Calculated properties

## B3N2P (space group I-4m2), (100) facet, 8.3 Å thick layer
PBEsol+D3(BJ) results
remark: doubtful: it includes the strain energy of another functional's geometry
surface energy γ: 1.74 J m⁻²

## Hg3Hf5 (space group P4/mmm), (102) facet
r2SCAN results
surface energy γ: 1.74 J m⁻²

## RhTc3Y2 (space group P6_3/mmc), (10-10) facet
PBEsol results
surface energy γ: 2.15 J m⁻²

## CsCl-type RuTi, (100) facet, terminated by a half-occupied layer of Ru over Ti
r2SCAN results
surface energy γ: 2.98 J m⁻²